Computed values

## Ba2 Cd1 S3 (Pnma)
r2SCAN+rVV10 results
S_vib at 50 K: 31.2 J/(mol K)
S_vib at 100 K: 86.4 J/(mol K)
S_vib at 200 K: 169.8 J/(mol K)
S_vib at 298 K: 225.0 J/(mol K)
S_vib at 600 K: 326.4 J/(mol K)
S_vib at 1000 K: 402.6 J/(mol K)

## Be1 Na2 Se2 (Ibam)
r²SCAN results
S_vib at 50 K: 18.0 J/(mol K)
S_vib at 100 K: 57.5 J/(mol K)
S_vib at 200 K: 120.0 J/(mol K)
S_vib at 298 K: 163.5 J/(mol K)
S_vib at 600 K: 246.5 J/(mol K)
S_vib at 1000 K: 309.0 J/(mol K)

## orthorhombic perovskite copper(II) selenite (CuSeO3)
r²SCAN results
S_vib at 50 K: 7.5 J/(mol K)
S_vib at 100 K: 27.5 J/(mol K)
S_vib at 200 K: 69.5 J/(mol K)
S_vib at 298 K: 104.0 J/(mol K)
S_vib at 600 K: 179.0 J/(mol K)
S_vib at 1000 K: 239.5 J/(mol K)
experiment: CuSeO3 (orthorhombic, Pbca): standard entropy 103.5 J/(mol K) (298 K)

## weberite-type Na2NiInF7 (Pnma)
r2SCAN+U results
S_vib at 50 K: 22 J/(mol K)
S_vib at 100 K: 78 J/(mol K)
S_vib at 200 K: 192 J/(mol K)
S_vib at 298 K: 282 J/(mol K)
S_vib at 600 K: 459 J/(mol K)
S_vib at 1000 K: 595 J/(mol K)

## CsCl-type MnRh
r²SCAN results
S_vib at 50 K: 5.2 J/(mol K)
S_vib at 100 K: 19.8 J/(mol K)
S_vib at 200 K: 46.0 J/(mol K)
S_vib at 298 K: 64.0 J/(mol K)
S_vib at 600 K: 97.8 J/(mol K)
S_vib at 1000 K: 123.0 J/(mol K)

## Ga1 Mo1 O4 (I41md)
r2SCAN+U results
S_vib at 50 K: 3.6 J/(mol K)
S_vib at 100 K: 18.6 J/(mol K)
S_vib at 200 K: 60.6 J/(mol K)
S_vib at 298 K: 99.6 J/(mol K)
S_vib at 600 K: 187.2 J/(mol K)
S_vib at 1000 K: 259.2 J/(mol K)

## Gd(SeO3)Cl (Pnma)
r²SCAN results
S_vib at 50 K: 21.6 J/(mol K)
S_vib at 100 K: 58.8 J/(mol K)
S_vib at 200 K: 120.6 J/(mol K)
S_vib at 298 K: 165.6 J/(mol K)
S_vib at 600 K: 258.0 J/(mol K)
S_vib at 1000 K: 331.2 J/(mol K)

## Pr2 S5 Zr1 (Pnma)
r²SCAN results
S_vib at 50 K: 20.0 J/(mol K)
S_vib at 100 K: 72.0 J/(mol K)
S_vib at 200 K: 168.8 J/(mol K)
S_vib at 298 K: 239.2 J/(mol K)
S_vib at 600 K: 372.0 J/(mol K)
S_vib at 1000 K: 472.8 J/(mol K)

## Ba2CaFeO6 (Fm-3m)
r2SCAN+U results
S_vib at 50 K: 20 J/(mol K)
S_vib at 100 K: 69 J/(mol K)
S_vib at 200 K: 166 J/(mol K)
S_vib at 298 K: 244 J/(mol K)
S_vib at 600 K: 401 J/(mol K)
S_vib at 1000 K: 525 J/(mol K)

## 1T-zirconium diselenide (ZrSe2) (P-3m1)
r2SCAN+rVV10 results
S_vib at 50 K: 12.9 J/(mol K)
S_vib at 100 K: 39.0 J/(mol K)
S_vib at 200 K: 81.0 J/(mol K)
S_vib at 298 K: 108.9 J/(mol K)
S_vib at 600 K: 159.9 J/(mol K)
S_vib at 1000 K: 197.7 J/(mol K)

## lanthanum oxysulfide (La2O2S) (P63/mmc)
r²SCAN results
S_vib at 50 K: 10.0 J/(mol K)
S_vib at 100 K: 38.0 J/(mol K)
S_vib at 200 K: 93.0 J/(mol K)
S_vib at 298 K: 134.5 J/(mol K)
S_vib at 600 K: 216.0 J/(mol K)
S_vib at 1000 K: 278.5 J/(mol K)

## CsCdAsO4 (P21/m)
r²SCAN results
S_vib at 50 K: 32.9 J/(mol K)
S_vib at 100 K: 78.4 J/(mol K)
S_vib at 200 K: 148.4 J/(mol K)
S_vib at 298 K: 199.5 J/(mol K)
S_vib at 600 K: 305.9 J/(mol K)
S_vib at 1000 K: 391.3 J/(mol K)

## As2Se2S (C2/m)
r2SCAN+rVV10 results
S_vib at 50 K: 30.0 J/(mol K)
S_vib at 100 K: 75.5 J/(mol K)
S_vib at 200 K: 145.0 J/(mol K)
S_vib at 298 K: 191.0 J/(mol K)
S_vib at 600 K: 275.5 J/(mol K)
S_vib at 1000 K: 339.0 J/(mol K)

## Ca1 Mg1 O7 Si2 Sr1 (P21)
r²SCAN results
S_vib at 50 K: 16 J/(mol K)
S_vib at 100 K: 58 J/(mol K)
S_vib at 200 K: 145 J/(mol K)
S_vib at 298 K: 220 J/(mol K)
S_vib at 600 K: 386 J/(mol K)
S_vib at 1000 K: 528 J/(mol K)

## Ca1 O4 Ru1 (Pbcn)
r²SCAN results
S_vib at 50 K: 9.6 J/(mol K)
S_vib at 100 K: 33.0 J/(mol K)
S_vib at 200 K: 82.2 J/(mol K)
S_vib at 298 K: 123.6 J/(mol K)
S_vib at 600 K: 212.4 J/(mol K)
S_vib at 1000 K: 285.6 J/(mol K)

## H6 Ru1 Sr2 (Fm-3m)
r²SCAN results
S_vib at 50 K: 12.6 J/(mol K)
S_vib at 100 K: 42.3 J/(mol K)
S_vib at 200 K: 90.9 J/(mol K)
S_vib at 298 K: 129.6 J/(mol K)
S_vib at 600 K: 225.9 J/(mol K)
S_vib at 1000 K: 319.5 J/(mol K)

## F8 Pb1 Sr3 (I4/mmm)
r²SCAN results
S_vib at 50 K: 29 J/(mol K)
S_vib at 100 K: 103 J/(mol K)
S_vib at 200 K: 247 J/(mol K)
S_vib at 298 K: 353 J/(mol K)
S_vib at 600 K: 552 J/(mol K)
S_vib at 1000 K: 703 J/(mol K)

## RbNa7Co2O6 (C2/m)
r2SCAN+U results
S_vib at 50 K: 40 J/(mol K)
S_vib at 100 K: 131 J/(mol K)
S_vib at 200 K: 302 J/(mol K)
S_vib at 298 K: 432 J/(mol K)
S_vib at 600 K: 688 J/(mol K)
S_vib at 1000 K: 888 J/(mol K)

## Li2TaO3 (Fddd)
r²SCAN results
S_vib at 50 K: 5.4 J/(mol K)
S_vib at 100 K: 22.8 J/(mol K)
S_vib at 200 K: 67.8 J/(mol K)
S_vib at 298 K: 109.2 J/(mol K)
S_vib at 600 K: 199.2 J/(mol K)
S_vib at 1000 K: 272.4 J/(mol K)

## škáchaite (CaCo(CO3)2)
r2SCAN+U results
S_vib at 50 K: 9 J/(mol K)
S_vib at 100 K: 40 J/(mol K)
S_vib at 200 K: 108 J/(mol K)
S_vib at 298 K: 165 J/(mol K)
S_vib at 600 K: 292 J/(mol K)
S_vib at 1000 K: 404 J/(mol K)

## Ba2ScO3F (I4mm)
r²SCAN results
S_vib at 50 K: 18.2 J/(mol K)
S_vib at 100 K: 59.5 J/(mol K)
S_vib at 200 K: 135.1 J/(mol K)
S_vib at 298 K: 191.8 J/(mol K)
S_vib at 600 K: 303.8 J/(mol K)
S_vib at 1000 K: 391.3 J/(mol K)

## Ga1 Hg1 Sb1 Te1 (R3m)
r2SCAN+rVV10 results
S_vib at 50 K: 43.6 J/(mol K)
S_vib at 100 K: 87.6 J/(mol K)
S_vib at 200 K: 147.6 J/(mol K)
S_vib at 298 K: 185.2 J/(mol K)
S_vib at 600 K: 254.0 J/(mol K)
S_vib at 1000 K: 304.4 J/(mol K)

## Cu1 Mn2 O8 P2 (P-1)
r2SCAN+U results
S_vib at 50 K: 14 J/(mol K)
S_vib at 100 K: 57 J/(mol K)
S_vib at 200 K: 150 J/(mol K)
S_vib at 298 K: 229 J/(mol K)
S_vib at 600 K: 407 J/(mol K)
S_vib at 1000 K: 559 J/(mol K)

## F5 Ga1 Sr1 (C2/c)
r²SCAN results
S_vib at 50 K: 20.3 J/(mol K)
S_vib at 100 K: 58.8 J/(mol K)
S_vib at 200 K: 130.9 J/(mol K)
S_vib at 298 K: 186.9 J/(mol K)
S_vib at 600 K: 298.2 J/(mol K)
S_vib at 1000 K: 385.0 J/(mol K)

## tetragonal spinel Cu2GeO4
r²SCAN results
S_vib at 50 K: 8.4 J/(mol K)
S_vib at 100 K: 32.9 J/(mol K)
S_vib at 200 K: 88.2 J/(mol K)
S_vib at 298 K: 135.8 J/(mol K)
S_vib at 600 K: 239.4 J/(mol K)
S_vib at 1000 K: 324.1 J/(mol K)

## Ba1 F5 Fe1 (P21/c)
r2SCAN+U results
S_vib at 50 K: 18.9 J/(mol K)
S_vib at 100 K: 59.5 J/(mol K)
S_vib at 200 K: 134.4 J/(mol K)
S_vib at 298 K: 191.1 J/(mol K)
S_vib at 600 K: 303.8 J/(mol K)
S_vib at 1000 K: 390.6 J/(mol K)

## Ni2 O4 Pd1 (Cmmm)
r2SCAN+U results
S_vib at 50 K: 4.9 J/(mol K)
S_vib at 100 K: 23.8 J/(mol K)
S_vib at 200 K: 74.9 J/(mol K)
S_vib at 298 K: 122.5 J/(mol K)
S_vib at 600 K: 227.5 J/(mol K)
S_vib at 1000 K: 312.2 J/(mol K)

## aluminogermanate sodalite Li4Al3Ge3O12I
r²SCAN results
S_vib at 50 K: 34 J/(mol K)
S_vib at 100 K: 106 J/(mol K)
S_vib at 200 K: 264 J/(mol K)
S_vib at 298 K: 407 J/(mol K)
S_vib at 600 K: 731 J/(mol K)
S_vib at 1000 K: 1005 J/(mol K)

## TlTmTe2 (R-3m)
r2SCAN+rVV10 results
S_vib at 50 K: 47.6 J/(mol K)
S_vib at 100 K: 101.2 J/(mol K)
S_vib at 200 K: 165.6 J/(mol K)
S_vib at 298 K: 204.4 J/(mol K)
S_vib at 600 K: 273.6 J/(mol K)
S_vib at 1000 K: 324.4 J/(mol K)

## Ca1 Mg5 Sb4 (P-3m1)
r2SCAN+rVV10 results
S_vib at 50 K: 46 J/(mol K)
S_vib at 100 K: 132 J/(mol K)
S_vib at 200 K: 267 J/(mol K)
S_vib at 298 K: 359 J/(mol K)
S_vib at 600 K: 528 J/(mol K)
S_vib at 1000 K: 654 J/(mol K)

## ordered CaHf0.5Zr0.5N2 (P2/m)
r²SCAN results
S_vib at 50 K: 3.6 J/(mol K)
S_vib at 100 K: 16.4 J/(mol K)
S_vib at 200 K: 48.4 J/(mol K)
S_vib at 298 K: 76.8 J/(mol K)
S_vib at 600 K: 138.0 J/(mol K)
S_vib at 1000 K: 187.2 J/(mol K)

## rhombohedral YOF (R-3m)
r²SCAN results
S_vib at 50 K: 2.4 J/(mol K)
S_vib at 100 K: 13.2 J/(mol K)
S_vib at 200 K: 39.9 J/(mol K)
S_vib at 298 K: 62.4 J/(mol K)
S_vib at 600 K: 109.5 J/(mol K)
S_vib at 1000 K: 146.4 J/(mol K)